Computed values

We ran HSE on Cs2KOCl (P4/mmm) and found that its cell volume V (Z = 1) is 174.9 Å³.

When CdZnSn (P63mc) is calculated with GGA-PBEsol, the unit cell volume is 132.5 Å³ and the number of atoms in the cell is 6.